BeO (F-43m), at 4 GPa
functional: r2SCAN
remark: without LO-TO splitting
ω_max(Γ): 721 1/cm
measured: BeO (bromellite, P63mc) at ambient pressure: highest zone-centre phonon = 1097 cm⁻¹ (Raman)

GaFe (Pm-3m, No. 221)
functional: WC
remark: without LO-TO splitting
ω_max(Γ): 259 1/cm

ZrLaNaO4 (P4/nmm, No. 129)
functional: PET-OMat-S (machine-learned potential)
remark: without LO-TO splitting
ω_max(Γ): 760 1/cm

Zn2TeO3F2 (Pnma, No. 62)
functional: r2SCAN
remark: without LO-TO splitting
ω_max(Γ): 809 1/cm

InY3N (Pm-3m, No. 221), +2.25% (001) biaxial strain, out-of-plane dimension fixed
functional: BEEF-vdW
remark: without LO-TO splitting
ω_max(Γ): 384 1/cm

VLi5O5 (C2/m, No. 12)
functional: r2SCAN+D3(BJ)-ATM
remark: without LO-TO splitting
ω_max(Γ): 716 1/cm

zeta′-SnAu5, 15 GPa
functional: PBEsol
remark: without LO-TO splitting
ω_max(Γ): 177 1/cm

Ta2Ba3O8 (R-3m, No. 166)
functional: MACE-MPA-0 (machine-learned potential)
remark: without LO-TO splitting
ω_max(Γ): 828 1/cm

AlBAs2 (R3m), at 20 GPa
functional: CHGNet 0.3.0 (machine-learned potential)
remark: doubtful: it relaxed to a cell whose proportions differ from the given one's by over 8%; without LO-TO splitting
ω_max(Γ): 698 1/cm

β-Sr2SiO4 (P21/c, No. 14)
functional: r2SCAN
remark: without LO-TO splitting
ω_max(Γ): 969 1/cm

KO3 (P21, No. 4)
functional: PBEsol
remark: doubtful: differences from other cells or methods may come from unequal k-meshes, smearings or other settings; without LO-TO splitting
ω_max(Γ): 1068 1/cm

C12H10Li2O6 (C2/c)
functional: r2SCAN+rVV10
remark: without LO-TO splitting
ω_max(Γ): 3565 1/cm

Ga2SeSTe (Cc)
functional: SevenNet-l3i5 (machine-learned potential)
remark: without LO-TO splitting
ω_max(Γ): 325 1/cm

Y4SeS2 (R-3m, No. 166)
functional: PBEsol
remark: without LO-TO splitting
ω_max(Γ): 313 1/cm

RuPdNi2 (P4/mmm)
functional: HISS
remark: doubtful: a missing or small moment may come from starting with too little spin, or none; without LO-TO splitting
ω_max(Γ): 264 1/cm

OsAc6O12 (R-3, No. 148)
functional: r2SCAN
remark: without LO-TO splitting
ω_max(Γ): 691 1/cm